Computed values

P (C2/m, monoclinic) / r²SCAN+rVV10 / volume of the conventional unit cell (16 atoms): 413.9 Å³
Hg1 O4 Sn2 Zn1 (P4/nmm, tetragonal) / PBE+D3(BJ) / volume of the conventional unit cell: 249.2 Å³ / number of formula units Z: 2
ordered ZnTe0.75Se0.25 (P-43m, cubic) / r²SCAN / unit cell volume (8 atoms): 216.6 Å³
S2 Se4 Sn3 (P-3m1, trigonal) / r²SCAN+D3(BJ) / cell volume V (9 atoms): 226.5 Å³
Mo3 Nb1 S2 Se6 (P3m1, trigonal) / HSE06+D3(BJ) / volume of the conventional unit cell: 223.2 Å³ / number of atoms in the cell: 12
LiNbO3-type ZnTiO3 (R3c) / PET-MAD-S 1.6 (machine-learned potential) / unit cell volume (hexagonal axes): 307.7 Å³ / number of formula units Z: 6
Hf1 O4 Sn1 (Pmmm, orthorhombic) / PET-OMAD-S (machine-learned potential) / cell volume V (Z = 2): 147.5 Å³
Br6 Sr1 Th1 (Pmma, orthorhombic) / r²SCAN+D3(BJ) / cell volume: 479.7 Å³ / number of atoms in the cell: 16
C32H30Si2 (P-1) / r²SCAN+rVV10 / unit cell volume: 622.1 Å³ / number of formula units Z: 1
Co4 Eu1 Fe1 (Immm, orthorhombic) / PBE+U / cell volume V (Z = 4): 351.4 Å³
Nowotny–Juza LiZnAs / LDA / cell volume V: 195.8 Å³ / number of atoms in the cell: 12
Au3Sn (I4/mmm) / optB86b-vdW / cell volume: 152.9 Å³ / number of atoms in the cell: 8
C20H20F6PS12 (P1, triclinic) / r²SCAN+rVV10 / unit cell volume (59 atoms): 705.0 Å³
ordered Sr0.5Ca2.5NbO4 (I4/mmm, tetragonal) / SevenNet-l3i5 (machine-learned potential) / volume of the conventional unit cell: 436.7 Å³ / number of atoms in the cell: 32
Ag1 Al3 Pr1 (I4mm, tetragonal) / r²SCAN / unit cell volume: 205.6 Å³ / number of atoms in the cell: 10
HgMg3STe3 (R3m) / MACE-MPA-0 (machine-learned potential) / volume of the unit cell (hexagonal axes): 777.0 Å³ / number of atoms in the cell: 24
Ag2 In1 S3 (Cc, monoclinic) / r²SCAN / unit cell volume (24 atoms): 574.3 Å³
Cu2 Pd1 Y4 Zn1 (R-3m, rhombohedral) / r²SCAN / cell volume V (hexagonal axes, Z = 3): 514.1 Å³
Cl6 Cs1 In1 Na2 (R3, rhombohedral) / r²SCAN / unit cell volume (hexagonal axes, 30 atoms): 860.9 Å³
Tb2NiB10 (Pbam) / r²SCAN / conventional cell volume: 253.8 Å³ / number of atoms in the cell: 26
Bi1 F6 Rb3 (R3, rhombohedral) / PBEsol / cell volume V (hexagonal axes, 30 atoms): 662.9 Å³
Al1 Cu1 In1 Zr1 (Pmmm, orthorhombic) / PET-MAD-S 1.6 (machine-learned potential) / volume of the unit cell: 70.26 Å³ / number of formula units Z: 1
MnNi2Al3 (P4/mmm) / HSE06 (remark: doubtful: the cell isn't fully relaxed) / cell volume V (Z = 1): 77.04 Å³ / volume per atom: 12.84 Å³
F4 K1 Ni1 (Cmcm, orthorhombic) / r²SCAN+U / conventional cell volume (Z = 4): 319.0 Å³
2H-GeC / PBEsol / unit cell volume: 47.47 Å³ / number of atoms in the cell: 4 / volume per atom: 11.87 Å³
Ga9 Mg1 Zr2 (P4/mmm, tetragonal) / r²SCAN / cell volume (12 atoms): 206.9 Å³ / volume per atom: 17.24 Å³
Co1 S1 (Fm-3m, cubic) / r²SCAN / conventional cell volume (64 atoms): 1039 Å³
Al1 Cu2 Ga2 Ni1 Sc2 Zr1 (Amm2, orthorhombic) / r²SCAN / cell volume V: 288.9 Å³ / number of formula units Z: 2 / volume per atom: 16.05 Å³
Pd1 S2 (Pnnm, orthorhombic) / PET-OMat-S (machine-learned potential) / volume of the conventional unit cell: 107.8 Å³ / number of atoms in the cell: 6
Ag1 Ba8 Pd2 Rh1 (P2/m, monoclinic) / r²SCAN / cell volume: 544.7 Å³ / number of formula units Z: 1
Hg2 Pb1 Te4 Zn1 (Pmm2, orthorhombic) / PBE0 / unit-cell volume: 290.5 Å³ / number of atoms in the cell: 8
Co2 Na7 O6 (Cc, monoclinic) / r²SCAN+U / unit cell volume (60 atoms): 850.2 Å³